Simulation summary

At the N12 level, Ni4InSn2Sb (Pmm2) shows a conventional cell volume of 126.7 Å³ and a number of formula units Z of 1. At the r2SCAN+rVV10 level, ScSnSbS5 (Pnma) shows a conventional cell volume (32 atoms) of 769.0 Å³ and a volume per atom of 24.03 Å³. According to PBEsol, SmAg2Zn (R-3m) has a conventional cell volume (hexagonal axes, 12 atoms) of 257.8 Å³. According to r2SCAN+rVV10, Zn(N3)2 (P21/c) has a conventional cell volume (Z = 4) of 373.5 Å³. According to r2SCAN, ThGaSi (P6/mmm) has a conventional cell volume of 128.5 Å³, a number of atoms in the cell of 6 and a volume per atom of 21.42 Å³. At the r2SCAN level, Ti7Ir2C6 (R-3m) shows a conventional cell volume (hexagonal axes, 45 atoms) of 501.8 Å³ and a volume per atom of 11.15 Å³. At the PET-OMat-S (machine-learned potential) level, FeNi3 (Pmmm) shows a conventional cell volume (4 atoms) of 43.96 Å³. At the r2SCAN level, ScZrCoZn (P4mm) shows a conventional cell volume of 69.41 Å³, a number of formula units Z of 1 and a volume per atom of 17.35 Å³. At the r2SCAN+rVV10 level, CaPdAlSi2 (I-4m2) shows a conventional cell volume (Z = 2) of 174.3 Å³. At the EAM (force field) level, Fe6Co5Ni (Cmmm) shows a conventional cell volume of 273.5 Å³, a number of formula units Z of 2 and a volume per atom of 11.40 Å³. At the r2SCAN level, TiMoCu (P4/nmm) shows a conventional cell volume (6 atoms) of 86.87 Å³. At the PBEsol level, Ru2Ge (Pnma) shows a conventional cell volume (Z = 4) of 163.0 Å³. At the r2SCAN+rVV10 level, La2Co2I (P6_3/mmc) shows a conventional cell volume (10 atoms) of 259.9 Å³. According to r2SCAN, Cd2ZnTe3 (Imm2) has a conventional cell volume (12 atoms) of 394.5 Å³. At the LDA level, Bi7GaGe8Te20 (P3m1) shows a conventional cell volume of 1036 Å³ and a number of atoms in the cell of 36. At the PET-MAD-S 1.6 (machine-learned potential) level, SrSnF6 (Fm-3m) shows a conventional cell volume (Z = 4) of 673.6 Å³. At the r2SCAN+rVV10 level, NaLi2Zn3P3 (R3m) shows a conventional cell volume (hexagonal axes, Z = 3) of 426.6 Å³ and a volume per atom of 15.80 Å³. At the HSE06 level, Sc3SeO2 (Immm) shows a conventional cell volume of 169.9 Å³, a number of atoms in the cell of 12 and a volume per atom of 14.16 Å³. According to HSE06, LiSeO2F (P2_1/m) has a conventional cell volume of 146.1 Å³ and a number of atoms in the cell of 10. At the PET-MAD-S 1.6 (machine-learned potential) level, InAlAsBi (P222_1) shows a conventional cell volume of 240.2 Å³ and a number of atoms in the cell of 8. According to SevenNet-0 (machine-learned potential), Bi4O4IBr3 (Pm) has a conventional cell volume (12 atoms) of 288.6 Å³ and a volume per atom of 24.05 Å³. According to r2SCAN+rVV10, Na4Tl15Te20 (P4) has a conventional cell volume (78 atoms) of 2540 Å³. According to PET-OMAD-S (machine-learned potential), NbAu (P21/m) has a conventional cell volume (Z = 2) of 68.70 Å³ and a volume per atom of 17.17 Å³. According to SevenNet-0 (machine-learned potential), Mg2Ta2O7 (C2/m) has a conventional cell volume (Z = 2) of 308.5 Å³ and a volume per atom of 14.02 Å³. According to rev-vdW-DF2, Cd2TaAlB8 (P6/mmm) has a conventional cell volume (12 atoms) of 126.5 Å³. According to SevenNet-l3i5 (machine-learned potential), Au2In2BiSb (R3m) has a conventional cell volume (hexagonal axes, 18 atoms) of 480.4 Å³. According to PBEsol, Sr4Br3Cl5 (Pm) has a conventional cell volume of 373.0 Å³, a number of atoms in the cell of 12 and a volume per atom of 31.08 Å³. At the PBE level, copper(I) vanadate (I-42m) shows a conventional cell volume of 190.1 Å³, a number of atoms in the cell of 16 and a volume per atom of 11.88 Å³. According to PBE, Hf2TiCN2 (P3m1) has a conventional cell volume of 68.04 Å³ and a number of atoms in the cell of 6. According to PBEsol, CuHg2AlTeS3 (P1) has a conventional cell volume of 187.1 Å³ and a number of atoms in the cell of 8. According to PBEsol, zinc-blende mercury telluride has a conventional cell volume of 276.0 Å³ and a number of formula units Z of 4. At the revTPSS level, Hf2VPb (P4/mmm) shows a conventional cell volume of 78.86 Å³ and a number of atoms in the cell of 4.